First-principles data

* trigonal ordered Zr₀.₇₅Ti₀.₂₅Pd₃ (P3̄m1): r²SCAN+D3(BJ)-ATM unit cell volume (16 atoms) 249.2 Å³